Computed values

[Stillinger-Weber (force field)] Cd3SSe2 in Imm2: volume of the conventional unit cell = 320.4 Å³, number of formula units Z = 2
[vdW-DF] Sr3SiS in Imma: conventional cell volume = 717.7 Å³, number of formula units Z = 4
[GGA-PBE] Sn2GeSi2 in R3m: unit cell volume (hexagonal axes) = 807.5 Å³, number of atoms in the cell = 30, volume per atom = 26.92 Å³
[HSEsol] TaMo6 in Fmmm: unit cell volume = 432.9 Å³, number of formula units Z = 4, volume per atom = 15.46 Å³
[GGA-PBE] Nb7Mn6B6C2 in P6/m: conventional cell volume (Z = 1) = 227.6 Å³
[PET-OMat-S (machine-learned potential)] SrIr2Si2 in I4/mmm: unit cell volume (10 atoms) = 180.9 Å³
[r²SCAN] LaRh2Sb in R-3m: cell volume (hexagonal axes, Z = 3) = 260.2 Å³, volume per atom = 21.68 Å³
[PET-OMAD-S (machine-learned potential)] CdHg2Zn2Te5 in I-4m2: volume of the conventional unit cell = 635.7 Å³, number of atoms in the cell = 20
[r²SCAN] Ba3Sc2O5S in P4/mmm: volume of the conventional unit cell = 196.5 Å³, number of formula units Z = 1
[HSE] MgZnGe in P63/mmc: unit cell volume = 113.9 Å³, number of atoms in the cell = 6, volume per atom = 18.98 Å³
[r²SCAN] Cu7InAl6O14 in R-3: unit cell volume (hexagonal axes, Z = 3) = 874.4 Å³
[r²SCAN] FeIr2B in P63/mmc: conventional cell volume = 96.48 Å³, number of atoms in the cell = 8, volume per atom = 12.06 Å³